First-principles data

* triclinic C9H14BrCl3 in P-1: r²SCAN+rVV10 shifted to the HSE06 gap index of refraction along b at a wavelength of 589 nm 1.68, c-axis refractive index at 589 nm 1.72, n(589 nm) for E ⊥ bc 1.78
* CsErNb6Br18 in P-31c: r²SCAN+rVV10 shifted to the HSE06 gap ordinary refractive index at 589 nm 2.22, c-axis refractive index at 589 nm 2.25
* Tb3O2(SeO3)2Cl in Pnma: r²SCAN shifted to the HSE06 gap n_a(589 nm) 1.94, index of refraction along b at a wavelength of 589 nm 1.89, c-axis refractive index at 589 nm 1.88
* rhombohedral thallium cerium indium bromide TlCeIn2Br6 in R3: r²SCAN+U shifted to the HSE06 gap ordinary refractive index at 589 nm 1.93, c-axis refractive index at 589 nm 1.89
* BeInVF6 in P1: r²SCAN+U+rVV10 shifted to the HSE06 gap refractive index n at 48° from [010] (λ = 589 nm) 1.62, index of refraction at 589 nm along a principal axis tilted 36° from a 1.68, refractive index n at 42° from [010] (λ = 589 nm) 1.74
* monoclinic francium tungsten chloride FrWCl6 in C2/c: r²SCAN+U+rVV10 shifted to the HSE06 gap 589 nm refractive index for polarization 4° off the c-axis 2.28, index of refraction along b at a wavelength of 589 nm 2.31, n(589 nm) nearly ⊥ bc 2.33
* orthorhombic ZnH2SBr2 in Cmc2_1: r²SCAN+rVV10 shifted to the HSE06 gap n_a(589 nm) 1.94, index of refraction along b at a wavelength of 589 nm 1.98, c-axis refractive index at 589 nm 1.87
* rhombohedral Y2SiAt2 in R-3m: r²SCAN+rVV10 shifted to the HSE06 gap ordinary refractive index at 589 nm 1.96, c-axis refractive index at 589 nm 3.43